Calculated properties

We ran PBEsol on IrNi6Cu3Ag2 (Immm) and found that its volume of the conventional unit cell is 288.1 Å³ and its number of atoms in the cell is 24.
We ran PBEsol on anatase-type SnO2 and found that its unit cell volume (Z = 4) is 165.4 Å³.
When RhNiCu2 (Pmm2) is calculated with PET-OMat-S (machine-learned potential), the cell volume (Z = 1) is 48.98 Å³.
We ran r2SCAN on TaNb4W4 (I4/mmm) and found that its cell volume (18 atoms) is 304.6 Å³.